We ran r2SCAN+U+rVV10 on trigonal VReCl6 in No. 163 and found that its cell volume V is 366.1 Å³ and its number of formula units Z is 2.
When orthorhombic CoAuSi2 in No. 26 is calculated with PET-OMat-S (machine-learned potential), the cell volume V is 113.9 Å³ and the number of formula units Z is 2.
We ran r2SCAN on rhombohedral InScO3 in No. 167 and found that its cell volume V (hexagonal axes) is 369.6 Å³, its number of formula units Z is 6 and its volume per atom is 12.32 Å³.
We ran r2SCAN+D4 on BiF3 in P63/mmc and found that its cell volume V (8 atoms) is 96.64 Å³.